Simulation summary

compound & space group & method & rms displacement at 298 K (Ag, a) [Å] & rms displacement at 298 K (Ag, b) [Å] & rms displacement at 298 K (Ag, c) [Å] & rms displacement at 298 K (Zn, a) [Å] & rms displacement at 298 K (Zn, b) [Å] & rms displacement at 298 K (Zn, c) [Å] \\
\hline
silver zinc phosphate & P2₁/c, No. 14 & r2SCAN meta-GGA & 0.149 & 0.144 & 0.137 & 0.109 & 0.101 & 0.102 \\